With r2SCAN, we obtain for tetragonal Pd$_7$Al$_2$Sn [I4/mmm] an unscreened Drude plasma frequency ħω_p of 4.48 eV, an unscreened plasma energy (minimum over polarisation directions) of 4.23 eV, a −ε$_1$/ε$_2$ at 633 nm of 0.38, an opaque-surface solar absorptance α$_{sol}$ of 35 %, a fraction of daylight transmitted by a 10-nm-thick film of 26 % and a hyperbolic bandwidth of 0.00 eV.

With r2SCAN, we obtain for tetragonal Y$_2$IrAu [P4/mmm] an unscreened Drude plasma frequency ħω_p of 6.17 eV, an unscreened plasma energy (minimum over polarisation directions) of 6.07 eV, an energy of the lowest-lying plasmon of 12.13 eV, a −ε$_1$/ε$_2$ at 633 nm of 0.44, an opaque-surface solar absorptance α$_{sol}$ of 38 % and a fraction of daylight transmitted by a 10-nm-thick film of 48 %.

Calculations on cubic VMnCo$_2$ [Fm-3m] with r2SCAN yield an unscreened Drude plasma frequency ħω_p of 3.82 eV, an energy of the lowest-lying plasmon of 15.69 eV, an opaque-surface solar absorptance α$_{sol}$ of 41 %, a fraction of daylight transmitted by a 10-nm-thick film of 10 % and an average interband ε₂ between 800 and 2500 nm of 25.

Calculations on Pd2RhSe2 [Ibam] with r2SCAN yield an unscreened Drude plasma frequency ħω_p of 3.34 eV, an unscreened plasma energy (minimum over polarisation directions) of 3.24 eV, an energy of the lowest-lying plasmon of 19.10 eV, an opaque-surface solar absorptance α$_{sol}$ of 42 %, a fraction of daylight transmitted by a 10-nm-thick film of 21 % and a hyperbolic bandwidth of 0.00 eV.

Calculations on orthorhombic Pd$_3$PtCu$_2$ [Cmmm] with r2SCAN yield an unscreened Drude plasma frequency ħω_p of 5.37 eV, an unscreened plasma energy (minimum over polarisation directions) of 4.84 eV, a −ε$_1$/ε$_2$ at 633 nm of 0.83, an opaque-surface solar absorptance α$_{sol}$ of 27 %, a fraction of daylight transmitted by a 10-nm-thick film of 24 % and a hyperbolic bandwidth of 0.00 eV.

Calculations on HfVPd6 [P4/mmm] with r2SCAN yield an unscreened Drude plasma frequency ħω_p of 3.39 eV, an unscreened plasma energy (minimum over polarisation directions) of 3.18 eV, an energy of the lowest-lying plasmon of 8.97 eV, an opaque-surface solar absorptance α$_{sol}$ of 43 %, a fraction of daylight transmitted by a 10-nm-thick film of 10 % and a hyperbolic bandwidth of 0.00 eV.

Calculations on orthorhombic BaOs$_2$Si$_2$ [Fddd] with r2SCAN yield an unscreened Drude plasma frequency ħω_p of 2.30 eV, an unscreened plasma energy (minimum over polarisation directions) of 1.87 eV, an energy of the lowest-lying plasmon of 16.67 eV, an opaque-surface solar absorptance α$_{sol}$ of 56 %, a fraction of daylight transmitted by a 10-nm-thick film of 33 % and a hyperbolic bandwidth of 0.00 eV.

With r2SCAN, we obtain for Y2Pt9Al [Cmmm] an unscreened Drude plasma frequency ħω_p of 4.11 eV, an unscreened plasma energy (minimum over polarisation directions) of 3.95 eV, a −ε$_1$/ε$_2$ at 633 nm of 0.25, an opaque-surface solar absorptance α$_{sol}$ of 36 %, a fraction of daylight transmitted by a 10-nm-thick film of 20 % and a hyperbolic bandwidth of 0.00 eV.

With r2SCAN, we obtain for trigonal Y$_2$RhZn$_6$ [P-3m1] an unscreened Drude plasma frequency ħω_p of 4.00 eV, an unscreened plasma energy (minimum over polarisation directions) of 3.88 eV, an energy of the lowest-lying plasmon of 13.30 eV, a −ε$_1$/ε$_2$ at 633 nm of 0.29, an opaque-surface solar absorptance α$_{sol}$ of 37 % and a fraction of daylight transmitted by a 10-nm-thick film of 24 %.

With r2SCAN, we obtain for Sr2Pd4SnSi3 [P-4m2] an unscreened Drude plasma frequency ħω_p of 4.93 eV, an unscreened plasma energy (minimum over polarisation directions) of 3.15 eV, an energy of the lowest-lying plasmon of 13.22 eV, a −ε$_1$/ε$_2$ at 633 nm of 0.98, an opaque-surface solar absorptance α$_{sol}$ of 32 % and a fraction of daylight transmitted by a 10-nm-thick film of 40 %.

With r2SCAN, we obtain for tetragonal Sr$_2$YPt$_4$Zn$_3$ [P-4m2] an unscreened Drude plasma frequency ħω_p of 3.74 eV, an unscreened plasma energy (minimum over polarisation directions) of 3.47 eV, an energy of the lowest-lying plasmon of 11.68 eV, a −ε$_1$/ε$_2$ at 633 nm of 0.31, an opaque-surface solar absorptance α$_{sol}$ of 43 % and a fraction of daylight transmitted by a 10-nm-thick film of 34 %.

With r2SCAN, we obtain for Ca2Au2Zn [Immm] an unscreened Drude plasma frequency ħω_p of 5.28 eV, an unscreened plasma energy (minimum over polarisation directions) of 4.46 eV, an energy of the lowest-lying plasmon of 4.12 eV, an extent of the optically clear region above the plasmon energy of 0.00 eV, a −ε$_1$/ε$_2$ at 633 nm of 2.0 and an opaque-surface solar absorptance α$_{sol}$ of 26 %.